With rVV10, we obtain for a 2D sheet of AgBSe2 (P-1, triclinic) (1 layer thick) a cleavage energy Ecl of 0.3 J/m^2.

Calculations on CsTlSnCl4 (I4mm) with r2SCAN+rVV10 yield a mean atomic volume of 35 Å³/atom.

With r2SCAN+rVV10, we obtain for AuAgBaGeS4 (C2, monoclinic) a specific heat at constant volume at 298 K of 0.286 J/g·K.

With DFT (r2SCAN), we obtain for Li2TlI2Br (P-4m2) a r2SCAN Eg w/o SOC of 3.26 eV.

With HSE06+SOC, we obtain for holes in MgTa2N4 (Cmcm) a thermopower at 900 K for a doping level of 1e+18 cm⁻³ of 612 μV K⁻¹, a thermopower at 900 K for a doping level of 1e+19 cm⁻³ of 418 μV K⁻¹, a thermopower at 900 K for a doping level of 1e+20 cm⁻³ of 247 μV K⁻¹ and a thermopower at 900 K for a doping level of 1e+21 cm⁻³ of 141 μV K⁻¹.

Calculations on Pd3Co (P4/mmm, tetragonal) ((001) in-plane biaxial strain of -1%) with CHGNet 0.3.0 (machine-learned potential) yield a lowest q = 0 optical phonon frequency ν_opt (minus sign if imaginary) of 63.45 cm⁻¹.

Calculations on NaZnBiSb (I4/mmm) with DFT (r2SCAN) yield a magnetic moment of 0.0 μB per atom.

Calculations on the Al5GaZn4Se12(100) surface (P1, triclinic) with r2SCAN+rVV10 yield a specific surface energy of 0.6 J/m^2.

Calculations on the point defect Be(B) in CaGaO4B (Ccc2, orthorhombic) with r2SCAN with HSE06 band edges yield an ε(+2/+1) − Ev of 0.82 eV, an Ec − ε(+2/+1) of 5.03 eV, an ε(+1/0) − Ev of 1.45 eV, an Ec − ε(+1/0) of 4.41 eV, an ε(0/-1) − Ev of 1.67 eV and an Ec − ε(0/-1) of 4.19 eV.

With DFT (r2SCAN), we obtain for BiNi2Sc2 (P4/mbm, tetragonal) a scandium 3d occupation number per atom of 2.0, an occupied Sc 3d band center relative to the Fermi level of -2.11 eV, a nickel 3d occupation number per atom of 8.9, an occupied Ni 3d band center relative to the Fermi level of -1.85 eV, a bismuth 6s occupation number per atom of 1.7 and an occupied Bi 6s band center relative to the Fermi level of -11.76 eV.

With DFT (r2SCAN), we obtain for PbHf2GeO8 (Cmmm, orthorhombic) a lowest q = 0 optical phonon frequency ν_opt (minus sign if imaginary) of 85.57 cm⁻¹, a direction-averaged lattice contribution to the thermal conductivity at 300 K of 14.27 W m-1 K-1 and a mean phonon thermal conductivity κph at 300 K, excluding phonon-isotope scattering of 14.34 W m-1 K-1.

Calculations on Mg2UMoO6 (R3) with r2SCAN+U shifted to the HSE06 gap yield a long-wavelength refractive index of 2.19, an electronic dielectric constant of 4.82, a real part of the complex refractive index at 589 nm of 2.36, a long-wavelength refractive-index anisotropy of 0.029, a Δn(589 nm) of 0.046 and a direct absorption edge (α = 1 μm⁻¹) of 2.64 eV.